Calculated properties

Crystal  Symmetry  Theory  Result
Ta3SnPb2Se6  P-62m  PET-MAD-S 1.6 (machine-learned potential)  conventional cell volume 293.8 Å³; number of formula units Z 1
Si2Ge3C  Imm2  GFN1-xTB (tight binding)  conventional cell volume (12 atoms) 233.7 Å³